{"compound": "chrysoberyl-type beryllium chromite", "method": "Boltzmann equation in r2SCAN+U", "fraction of the lattice thermal conductivity from wave-like tunneling at 300 K in r2SCAN with a Hubbard U correction [%]": 0.85, "mean phonon Γ/ω (r2SCAN+U, 300 K) [%]": 0.4}